DFT results

compound	space group	theory	result
Zr2CoGa3	Cm	r2SCAN	average QTAIM charge of Zr 1.43 e; average QTAIM charge of Co -0.81 e; average QTAIM charge of Ga -0.68 e
LiTl2PS4	Fddd	r²SCAN+rVV10	average QTAIM charge of Li 0.87 e; average QTAIM charge of Tl 0.66 e; average QTAIM charge of P 1.55 e; average QTAIM charge of S -0.93 e
NiPt5	P4/mmm	r2SCAN	average QTAIM charge of Ni 0.49 e; average QTAIM charge of Pt -0.10 e
Na4PbS4	P-421c	r2SCAN	average QTAIM charge of Na 0.86 e; average QTAIM charge of Pb 1.19 e; average QTAIM charge of S -1.15 e
YInF6	Fm-3m	r2SCAN	average QTAIM charge of Y 2.44 e; average QTAIM charge of In 2.26 e; average QTAIM charge of F -0.78 e
Cs2HfI5Cl	I4mm	r²SCAN+rVV10	average QTAIM charge of Cs 0.85 e; average QTAIM charge of Hf 2.18 e; average QTAIM charge of I -0.63 e; average QTAIM charge of Cl -0.70 e
Cr4InAlC2	P-6m2	r2SCAN	average QTAIM charge of Cr 0.90 e; average QTAIM charge of In -0.39 e; average QTAIM charge of Al 0.01 e; average QTAIM charge of C -1.61 e
Sc4Ag2In5	P2/m	r2SCAN	average QTAIM charge of Sc 1.44 e; average QTAIM charge of Ag -1.06 e; average QTAIM charge of In -0.73 e
C28H20N2O4	P-1	r²SCAN+rVV10	average QTAIM charge of C 0.18 e; average QTAIM charge of H 0.07 e; average QTAIM charge of O -1.20 e; average QTAIM charge of N -0.82 e
Ga5O7(OH)	P63mc	r2SCAN	average QTAIM charge of Ga 2.00 e; average QTAIM charge of O -1.33 e; average QTAIM charge of H 0.65 e
AgAuO2	Pmna	r2SCAN	average QTAIM charge of Ag 0.67 e; average QTAIM charge of Au 1.14 e; average QTAIM charge of O -0.90 e
CoNi2InC	P4/mmm	r2SCAN	average QTAIM charge of Co 0.29 e; average QTAIM charge of Ni 0.16 e; average QTAIM charge of In 0.53 e; average QTAIM charge of C -1.14 e
Rb4Ce3PuS8	R-3m	r²SCAN+rVV10	average QTAIM charge of Rb 0.80 e; average QTAIM charge of Ce 1.88 e; average QTAIM charge of Pu 1.84 e; average QTAIM charge of S -1.34 e
CuScSnTe3	C2/m	r²SCAN+rVV10	average QTAIM charge of Cu 0.21 e; average QTAIM charge of Sc 1.66 e; average QTAIM charge of Sn 0.79 e; average QTAIM charge of Te -0.89 e
V6W5Ru	Immm	r2SCAN	average QTAIM charge of V 0.80 e; average QTAIM charge of W -0.70 e; average QTAIM charge of Ru -1.29 e
Sr2AgSn3	Fmmm	r2SCAN	average QTAIM charge of Sr 1.42 e; average QTAIM charge of Ag -0.62 e; average QTAIM charge of Sn -0.74 e
RhF4 (rhodium tetrafluoride)	Fdd2	r2SCAN	average QTAIM charge of Rh 2.02 e; average QTAIM charge of F -0.50 e
CaIrN	P42/mmc	r2SCAN	average QTAIM charge of Ca 1.48 e; average QTAIM charge of Ir -0.14 e; average QTAIM charge of N -1.34 e
Ba5Ca2Ta3O15	I4/m	r2SCAN	average QTAIM charge of Ba 1.60 e; average QTAIM charge of Ca 1.57 e; average QTAIM charge of Ta 2.96 e; average QTAIM charge of O -1.33 e
La2Ir3AuGe4	P-4m2	r2SCAN	average QTAIM charge of La 1.63 e; average QTAIM charge of Ir -1.16 e; average QTAIM charge of Au -0.66 e; average QTAIM charge of Ge 0.22 e
La2Pd3Zn	Fmmm	r2SCAN	average QTAIM charge of La 1.56 e; average QTAIM charge of Pd -0.99 e; average QTAIM charge of Zn -0.14 e
NbRu2Zn	P4/mmm	r2SCAN	average QTAIM charge of Nb 1.29 e; average QTAIM charge of Ru -0.76 e; average QTAIM charge of Zn 0.23 e
RbCeMgTe3	Cmcm	r²SCAN+rVV10	average QTAIM charge of Rb 0.81 e; average QTAIM charge of Ce 1.71 e; average QTAIM charge of Mg 1.59 e; average QTAIM charge of Te -1.37 e
K3Cr(CN)6	P21/c	r2SCAN	average QTAIM charge of K 0.89 e; average QTAIM charge of Cr 1.65 e; average QTAIM charge of C 0.74 e; average QTAIM charge of N -1.46 e